Computed values

LiSr2BiTe (P63/mmc)
functional: r2SCAN+rVV10
unit cell volume: 323.5 Å³
number of atoms in the cell: 10

α-Bi2Pd (C2/m)
functional: PBE
unit cell volume (Z = 4): 314.5 Å³
volume per atom: 26.21 Å³